Calculations on LaYPt2Ge4 (Immm) with r2SCAN yield a distance to the convex hull of 0.0 meV/atom, an atomisation energy per atom of 5.36 eV/atom, a DOS at E_F of 0.31 per eV per atom, a band-structure Sommerfeld coefficient γ_band of 5.76 mJ/(mol K²), a crystal density of 9.42 g/cc and a heat of formation with spin-orbit effects included of -0.992 eV/atom.